First-principles data

AgH₆IrLi₂ (space group P-3m1, #164) was studied in r2SCAN meta-GGA, where its electron mass m* in the basal (ab) plane equals 0.46 m₀ and its m_e* along c equals 0.60 m₀.
Within EAM (force field), the FeNi₂(110) surface (space group I4/mmm, #139) (3.5 Å slab) is found to have a γ_surf of 1.9 J m-2.
Al₂CoIr (space group P4/mmm, #123) (superlattice with 4/4 periodicity) was studied in r2SCAN meta-GGA, where its DOS near E_F (about ±0.4 eV) equals 0.259 states/eV per atom, its spin polarization near E_F equals 31.86 % and its highest spin magnetic moment among all atomic sites equals 0.526 μ_B.
Within DFT-LDA, Au₂C₃Ta₆ (space group R-3m, #166) (compare: mixture) is found to have a calculated LDA band gap of 0.00 eV.
AgHf₂O₈Te (space group Cmmm, #65) was studied in r2SCAN meta-GGA, where its rms displacement u_rms of Ag along [100] at T = 298 K equals 0.067 Å, its rms displacement of Ag along the b axis at 298 K equals 0.102 Å, its root mean square atomic displacement (Ag, ∥ c, 298 K) equals 0.059 Å, its rms displacement u_rms of Hf along [100] at T = 298 K equals 0.077 Å, its rms displacement of Hf along the b axis at 298 K equals 0.056 Å and its root mean square atomic displacement (Hf, ∥ c, 298 K) equals 0.056 Å.
Within r2SCAN meta-GGA, Ca₂CuLa₂O₁₂Ti₃ (space group P4/mmm, #123) is found to have an E above hull of 62 meV/atom, a cohesive energy E_c of 6.41 eV per atom and a D_calc of 5.10 g/cm3.
Within r2SCAN+U, Sr3CaMn2W2O12 (space group P1) is found to have an E_f of -2.8 eV per atom.
Within r2SCAN+rVV10, ThOSe (space group P4/nmm) is found to have a compression modulus of 130 GPa.